Simulation summary

With DFT (PBE), we obtain for Cs$_{2}$Pt$_{4}$CdZn (space group Pmma, orthorhombic) a magnetic moment of 0.00 μB per formula unit.

Calculations on Mn$_{2}$RhCo (space group Fm$\bar{3}$m, cubic) with DFT (PBEsol) (remark: another spin order may be lower) yield a magnetic moment of 8.06 μB per formula unit.

With DFT (PBEsol), we obtain for FeVP$_{2}$O$_{8}$F$_{2}$ (space group P$\bar{1}$, triclinic) (remark: other calculations of this phase find no net moment) a magnetic moment of 5.00 μB per formula unit.

With DFT (r2SCAN), we obtain for La$_{2}$SiO$_{4}$(CN$_{2}$) (space group P2$_{1}$/c, monoclinic) a magnetic moment of 0.00 μB per formula unit.

With DFT (r2SCAN), we obtain for Ni$_{2}$Be$_{5}$ (space group P6/mmm, hexagonal) a magnetic moment of 0.00 μB per formula unit.

Calculations on CuNi2O3 (space group Cmcm) with DFT (r2SCAN) yield a magnetic moment of 0.00 μB per formula unit.

Calculations on KBiTi$_{2}$O$_{6}$ (space group I4mm, tetragonal) with DFT (PBE) yield a magnetic moment of 0.00 μB per formula unit.

Calculations on Li2MgIn2 (space group R-3m) with DFT (r2SCAN) yield a magnetic moment of 0.00 μB per formula unit.

Calculations on Sr$_{16}$ZrSn$_{15}$O$_{48}$ (space group I4/m, tetragonal) with hybrid DFT (HSE06) yield a magnetic moment of 0.00 μB per formula unit.

Calculations on CsCoNp$_{2}$S$_{4}$ (space group Cmcm, orthorhombic) with DFT (r2SCAN) yield a magnetic moment of 0.00 μB per formula unit.

With DFT (r2SCAN), we obtain for Li$_{3}$Hf$_{9}$N$_{11}$ (space group P$\bar{3}$m1, trigonal) a magnetic moment of 0.00 μB per formula unit.

Calculations on Sc$_{4}$Hf$_{3}$O$_{12}$ (space group P$\bar{1}$, triclinic) with DFT (r2SCAN) yield a magnetic moment of 0.00 μB per formula unit.

With DFT (r2SCAN), we obtain for TaCoRhIr (space group Pmmm, orthorhombic) a magnetic moment of 0.00 μB per formula unit.

Calculations on Sr$_{2}$Gd$_{2}$O$_{5}$ (space group Pbam, orthorhombic) with DFT (r2SCAN) yield a magnetic moment of 0.00 μB per formula unit.

With hybrid DFT (HSE06), we obtain for Sc$_{2}$MnAuC (space group P4/mmm, tetragonal) (remark: not the ground state) a magnetic moment of 3.32 μB per formula unit.

Calculations on CdHf$_{4}$N$_{3}$ (space group P6$_{3}$/mmc, hexagonal) with DFT (r2SCAN) yield a magnetic moment of 0.00 μB per formula unit.